formula & symmetry & case & theory & remark & result \\
\hline
CsFe3(SeO3)2F6 & P-3m1 & - & r²SCAN+U & - & pressure coefficient of the band gap dE_g/dP 28.3 meV/GPa; calculated dE_g/d ln V -0.99 eV; d ln M/d ln V 0.01; bulk modulus 34.9 GPa \\
L12 scandium trialuminide & - & dilute Ti impurity & DFT-r2SCAN & it replaces Sc & ΔH_soln (at solute saturation) 0.15 eV; solute relaxation volume -6.9 Å³ per solute atom \\